DFT results

r²SCAN+rVV10 shifted to the HSE06 gap predicts that rhombohedral MgTeO3·6H2O in R3 has a refractive index n (λ → ∞) of 1.61, an optical dielectric constant of 2.61, a 589 nm refractive index of 1.63, a static electronic birefringence of 0.051, a birefringence at 589 nm of 0.056 and an Abbe number (νd) of 43.

r²SCAN with HSE06 band edges gives the arsenic self-interstitial (As_i) in cubic Na3AsS3 in P213 an ε(+1/0) − Ev of 1.60 eV, an Ec − ε(+1/0) of 1.83 eV, an ε(0/-1) − Ev of 2.36 eV and an Ec − ε(0/-1) of 1.07 eV.

r2SCAN predicts that the nitrogen-nitrogen pair (N_O–N_O) in anatase TiO2 (remark: a level of N_O–N_O may be missing) has a pairing energy for N_O^{-1} + N_O^{+5} -> (N_O–N_O)^{+4} (positive means attraction) of 4.30 eV and a pairing energy for N_O^{-1} + N_O^{-1} -> (N_O–N_O)^{-2} (positive means attraction) of -0.07 eV.

r2SCAN predicts that cubic Ti3Mn3C in Fd-3m has a density ρ of 5.62 g/cm³, a cohesive energy Ec of 4.84 eV/atom and a density of states at the Fermi level of 0.62 per eV per atom.

HSE06+BSE predicts that cubic Li2PtH6 in Fm-3m ([110] axis strained uniaxially by -1%) has a refractive index n at 589 nm with electron-hole interaction of 2.265.

r2SCAN gives trigonal MgZn2As2 in P-3m1 an E_form of -0.43 eV/atom.

r2SCAN predicts that orthorhombic Pd4GaBi in Pmna has a real part of the relative permittivity at 633 nm of -5.5 and an optical dielectric constant (imaginary part, 633 nm) of 18.

r2SCAN gives CdScGaSe2Te2 in C2 a me* of 0.65 m0.

r²SCAN+rVV10 gives triclinic C17H14O4 in P-1 a formation energy relative to the convex hull of 249 meV atom⁻¹, a cohesive energy Ec of 5.18 eV/atom and a density ρ of 1.53 g/cm³.

r²SCAN+D3(BJ)-ATM predicts that an ultrathin sheet of monoclinic NbWMoSe6 in Cm (number of layers: 2) has a cleavage energy Ecl of 0.38 J/m2.

HSE06 predicts that TlCrP2S7 in C2 has a calculated band gap Eg of 2.88 eV.

r2SCAN predicts that Ti6ON2 in P-31m has a shear modulus μ of 104 GPa and a Young's modulus of 265 GPa.